Computed values

With rev-vdW-DF2, we obtain for AsS₃Sn (C2/m, no. 12) an electron effective mass of 0.23 m_e.

With r2SCAN, we obtain for Rb3MoH7 (Fmm2) an electron effective mass of 2.10 m_e.

Calculations on C5FeO5 (C2/c) with LDA yield an electron effective mass of 5.04 m_e.

With r2SCAN, we obtain for HO₁₂P₄Sm (P1̄, no. 2) an electron effective mass of 0.54 m_e.